PET-MAD-S 1.6 (machine-learned potential) gives rhombohedral Cl1 N1 Pb1 Sn1 (R3m) a cell volume (hexagonal axes, 12 atoms) of 270.7 Å³.
DFT (PBEsol) predicts that Pd2GeSi (P21) has a cell volume V of 119.4 Å³ and a number of atoms in the cell of 8.
DFT (PBEsol) gives cubic Cd3 Ge1 O1 (Pm-3m) a unit cell volume of 93.53 Å³, a number of formula units Z of 1 and a volume per atom of 18.71 Å³.
DFT (r2SCAN) gives cubic H6 Ir1 Mg2 (Fm-3m) a unit cell volume (36 atoms) of 289.1 Å³.
r2SCAN+U gives monoclinic Ba2 Cr2 O13 Ti4 (C2/m) a unit cell volume (Z = 2) of 528.8 Å³.
DFT (r2SCAN) gives cubic In1 Ni6 Sc12 (Im-3) a cell volume V of 733.8 Å³, a number of atoms in the cell of 38 and a volume per atom of 19.31 Å³.
optPBE-vdW predicts that orthorhombic Mo4 Pt1 Rh3 (Cmm2) has a unit cell volume (16 atoms) of 240.4 Å³.
PET-OMat-S (machine-learned potential) predicts that fluorite-type LaH2 (Fm-3m) has a conventional cell volume of 180.6 Å³ and a number of atoms in the cell of 12.
DFT (r2SCAN) predicts that hexagonal K1 O2 Ta1 (P63/mmc) has a unit cell volume (8 atoms) of 100.8 Å³.
DFT (r2SCAN) gives Ta3Nb2C5 (C2/m) a unit cell volume of 223.8 Å³ and a number of atoms in the cell of 20.
DFT (r2SCAN) gives orthorhombic Al1 Ga1 I4 (Pna21) a cell volume of 1051 Å³, a number of formula units Z of 4 and a volume per atom of 43.81 Å³.
DFT (r2SCAN) predicts that tetragonal Cs4 O5 Te1 (I4) has a unit-cell volume (Z = 2) of 477.0 Å³.
DFT (PBEsol) predicts that rhombohedral ordered In0.2Ga0.8P (R3m) has a volume of the conventional unit cell (hexagonal axes) of 633.9 Å³ and a number of atoms in the cell of 30.
PET-OMat-S (machine-learned potential) predicts that cubic Ba2 O6 Pb1 Zr1 (Fm-3m) has a volume of the unit cell (40 atoms) of 629.9 Å³.
DFT (PBEsol) predicts that monoclinic Fe2 Pd5 (C2/c) has a cell volume V (Z = 4) of 389.3 Å³.
r2SCAN+rVV10 predicts that monoclinic Ge1 Pb2 S4 (P21/c) has a unit-cell volume of 714.3 Å³, a number of formula units Z of 4 and a volume per atom of 25.51 Å³.
DFT (r2SCAN) gives AcNi2As2 (Imm2) a volume of the unit cell (40 atoms) of 765.6 Å³.
hybrid DFT (HSE06) predicts that rhombohedral Ba1 Hf1 Se3 (R-3c) has a unit cell volume (hexagonal axes) of 842.7 Å³ and a number of atoms in the cell of 30.
DFT (PBEsol) predicts that rhombohedral Ag1 C1 N1 O1 (R3m) has a volume of the conventional unit cell (hexagonal axes, Z = 3) of 177.1 Å³ and a volume per atom of 14.75 Å³.
DFT (r2SCAN) predicts that hexagonal Al1 C1 W2 (P63/mmc) has a cell volume V (8 atoms) of 105.5 Å³.
DFT (r2SCAN) gives orthorhombic Ir2 Nb3 Pt6 W1 (Pmm2) a unit cell volume (Z = 1) of 185.8 Å³.
hybrid DFT (HSE06) predicts that Ag4H3F (I4/mmm) has a unit-cell volume of 200.2 Å³, a number of atoms in the cell of 16 and a volume per atom of 12.51 Å³.
r2SCAN+SOC predicts that In3Al2P2Sb3 (R3m) has a unit cell volume (hexagonal axes, 30 atoms) of 868.1 Å³ and a volume per atom of 28.94 Å³.
DFT (r2SCAN) gives rhombohedral Al6 Be2 Cs1 O18 Sc1 V2 (R-3m) a cell volume V (hexagonal axes, 90 atoms) of 1062 Å³.